First-principles data

NaInS2 [I-42d, No. 122]; DFT (r2SCAN); unit cell volume (Z = 4): 424.5 Å³
Ga2TaO5 [P1, No. 1]; DFT (r2SCAN); unit cell volume (64 atoms): 752.6 Å³
ordered Mg0.2Cd0.8Se0.6Te0.4 [R3m, No. 160]; B3LYP; unit cell volume (hexagonal axes, 30 atoms): 970.4 Å³
Ti2S3Se [C2/m, No. 12]; rVV10; unit cell volume: 488.7 Å³; number of formula units Z: 4